First-principles data

compound  symmetry  theory  unit cell volume [Å³]  number of atoms in the cell
CdZn2S2Se  Imm2  PBEsol  262.3  12
Sr3V2MoGe3  Pmm2  r2SCAN  1749  72